monoclinic SrAsH in P21/m, selenium substitutional on arsenic (Se_As), 1 out of 16 | r²SCAN+D3(BJ)-ATM (remark: doubtful) | substitution energy: -0.16 eV
tetragonal Ga3In2Bi5 in I-4m2, +0.8% isotropic strain within the (100) plane | DFT-r2SCAN | lowest optical phonon at the zone centre (negative if imaginary): 26.45 cm⁻¹
clinoenstatite (magnesium metasilicate), magnesium on the silicon site (Mg_Si), at (0.05, 0.16, 0.82) on a 4e lattice site | r²SCAN with HSE06 band edges | emission width at 300 K (electron capture at charge -1): 0.74 eV
K2S3(010)/SrO(100) stack | r²SCAN+rVV10 | work of separation: 0.45 J/m² | shortest distance across: 2.69 Å | interface dipole: -0.41 eV
R-3m PdCoO2(0001) on I4/mmm In(110), fit 2 | r²SCAN+rVV10 | work of separation: 3.66 J/m² | shortest distance across: 2.55 Å | contact potential: 0.492 eV
Hg4As6O11 in C2/c | Meep, on r²SCAN+rVV10 with the gap of HSE06 | wire-grid extinction ratio at 193 nm: 33.7 dB | wire-grid transmittance at 193 nm: 28 %
cubic Ca12Ag6In in Im-3 | DFT-r2SCAN | reflectance (450 nm): 59 % | reflectance (550 nm): 65 % | reflectance (633 nm): 65 % | reflectance (650 nm): 65 %
trigonal Ni4B2S6O25 in P-3 | r²SCAN+U | electrons per atom (filled shells, Ni 3d): 8.2 | band centre from the valence band top (filled shells, Ni 3d): -2.45 eV | electrons per atom (filled shells, B 2p): 1.2 | band centre from the valence band top (filled shells, B 2p): -7.34 eV | electrons per atom (filled shells, S 3p): 1.2 | band centre from the valence band top (filled shells, S 3p): -6.67 eV
tetragonal MgLa12In3 in P4/mmm, hafnium substitutional on lanthanum (Hf_La) (site 2 of 5), Hf doping level: 8.33% | DFT-r2SCAN | density of states within about 0.4 eV of the Fermi level: 1.223 states/eV per atom
tetragonal ScHfTi2As2 in I4mm | DFT-r2SCAN | states at Fermi level with spin-orbit coupling: 0.42 per eV per atom
monoclinic ZrV2Te6 in C2/m | r²SCAN+rVV10 | quadrupole coupling size (V): 5.48 MHz | highest NQR line (V): 1.08 MHz
cubic Ba2CaH6 in Fm-3m | PET-OMAD-S+D3(BJ) (machine-learned potential) | longitudinal speed of sound in a polycrystal: 3.756 km/s | transverse speed of sound in a polycrystal: 2.193 km/s | elastic Debye temperature: 290.0 K